First-principles data

r2SCAN meta-GGA predicts that Ti<sub>4</sub>AlCO<sub>2</sub> (P6<sub>3</sub>/mmc, #194) has a total magnetic moment of 0.00 μB per formula unit.
r2SCAN meta-GGA gives Ca<sub>2</sub>ZrTiSi<sub>2</sub>O<sub>10</sub> (P-1, #2) a total spin moment of 0.00 μB/formula unit.
r2SCAN meta-GGA gives perovskite CaRhO<sub>3</sub> a total spin moment of 1.0 μB per formula unit.
rev-vdW-DF2 predicts that Ti5Al2CN2 (R-3m) has a magnetic moment of 0.00 μB/formula unit.
DFT (PBEsol) gives Co<sub>3</sub>NTe (Fd-3m, #227) a total magnetic moment of 0.00 μB per formula unit.
HSE06 hybrid DFT predicts that Ga<sub>24</sub>B<sub>8</sub>N<sub>31</sub>F (P1, #1) has a magnetic moment of 0.00 μB per formula unit.
HSE06 hybrid DFT gives KWOsO<sub>6</sub> (P312, #149) (remark: another spin order may be lower) a total spin moment of 3.00 μB per formula unit.
r²SCAN+U gives RbHgCrF<sub>6</sub> (P312, #149) a total spin moment per formula unit of 0.00 μB.